Simulation summary

compound  symmetry  functional  result
CsCl-type CsAu  Pm-3m  GGA-PBE  volume of the conventional unit cell 83.58 Å³; number of atoms in the cell 2
TeCl4  C2/c  r²SCAN  volume of the conventional unit cell (Z = 16) 2563 Å³
rhombohedral SrB$_{2}$S$_{4}$  R$\bar{3}$, no. 148  r²SCAN  volume of the conventional unit cell (hexagonal axes, Z = 9) 1423 Å³
monoclinic AgCuGa$_{2}$S$_{2}$Te$_{2}$  C2, no. 5  HISS  conventional cell volume 387.1 Å³; number of formula units Z 2